When Al₇AuSr₂ (P4̄m2) is calculated with r²SCAN, the N(E_F) with SOC is 0.22 per eV per atom.
When TaNbCAs (P-3m1) is calculated with r²SCAN, the N(E_F) with SOC is 0.31 per eV per atom.
We ran r²SCAN on HfTi2CuN (P4/mmm) and found that its N(E_F) with SOC is 0.54 per eV per atom and its cohesive energy E_c including the spin-orbit interaction is 5.65 eV per atom.
We ran r²SCAN on Hf₈C₃N₄ (C2/m) and found that its N(E_F) with SOC is 0.18 per eV per atom and its cohesive energy E_c including the spin-orbit interaction is 7.51 eV per atom.
We ran r²SCAN on BaRh6SiSb3 (P-6m2) and found that its N(E_F) with SOC is 0.36 per eV per atom.
When Pt₄VCa₂Ge₃ (P4̄m2) is calculated with r²SCAN, the N(E_F) with SOC is 0.48 per eV per atom.
When TiHf₂Se₆ (C2/m) is calculated with r2SCAN+rVV10, the N(E_F) with SOC is 0.016 per eV per atom.
We ran r²SCAN on TiZrSbAs (P6̄m2) and found that its N(E_F) with SOC is 0.36 per eV per atom.
When Sn₄Au₂La₃ (C2/m) is calculated with r²SCAN, the N(E_F) with SOC is 0.52 per eV per atom.
When Tl₄CsSb₂ (Cmmm) is calculated with r2SCAN+rVV10, the N(E_F) with SOC is 0.37 per eV per atom.
When BaSn2Te4 (I422) is calculated with r2SCAN+rVV10, the N(E_F) with SOC is 0.29 per eV per atom.
We ran r²SCAN on dhcp gold and found that its N(E_F) with SOC is 0.29 per eV per atom.
When Ir₂Y₅Te₂ (Cmce) is calculated with r2SCAN+rVV10, the N(E_F) with SOC is 0.64 per eV per atom.
We ran r²SCAN on Rh₅HfP (P4/mmm) and found that its N(E_F) with SOC is 0.53 per eV per atom and its cohesive energy E_c including the spin-orbit interaction is 5.89 eV per atom.
We ran r²SCAN on ZrHfN (P3m1) and found that its N(E_F) with SOC is 0.83 per eV per atom and its cohesive energy E_c including the spin-orbit interaction is 6.82 eV per atom.
When Ca2Ir3As4 (Fmmm) is calculated with r²SCAN, the N(E_F) with SOC is 0.54 per eV per atom.
When SnGaLaGe (Pmmm) is calculated with r²SCAN, the N(E_F) with SOC is 0.41 per eV per atom.
When Zn₄AuLa (Cmcm) is calculated with r²SCAN, the N(E_F) with SOC is 0.54 per eV per atom.
When NaYbMnS3 (P21/m) is calculated with r²SCAN, the N(E_F) with SOC is 0.88 per eV per atom.
We ran r²SCAN on FeNi6Pt12 (R-3) and found that its N(E_F) with SOC is 1.02 per eV per atom and its cohesive energy E_c including the spin-orbit interaction is 5.05 eV per atom.
We ran r²SCAN on Ga₂AuMg (Cmcm) and found that its N(E_F) with SOC is 0.28 per eV per atom.
When Na2Cu2TeSe (P-6m2) is calculated with r²SCAN, the N(E_F) with SOC is 0.003 per eV per atom.
We ran r²SCAN on Cu₂MgThSi₂ (P3̄m1) and found that its N(E_F) with SOC is 0.19 per eV per atom.
When Ta₃Zr₃N (Fd3̄m) is calculated with r²SCAN, the N(E_F) with SOC is 0.97 per eV per atom and the cohesive energy E_c including the spin-orbit interaction is 6.81 eV per atom.